DFT results

compound, symmetry, functional, result
CsKAu, C2/m, r2SCAN meta-GGA, ΔE_f -0.24 eV atom⁻¹
CoCrCl4, P21212, r2SCAN+U+rVV10, net magnetization 0.00 μB/atom
Heusler Ni₂MnAl, -, r2SCAN meta-GGA, largest atom-resolved magnetic moment 3.52 Bohr magnetons; saturation magnetic polarisation J_s 0.98 T
B2 TaW, -, GGA-PBE, calculated band-gap energy 0.00 eV